DFT results

[DFT-HSE06] CsRbTl2Hg2S4 (P2) (remark: doubtful: the cell and its end members may not have kept one structure): enthalpy of mixing ΔH_mix from the P2/c end members CsTlHgS2 and RbTlHgS2 = 1.684 meV per atom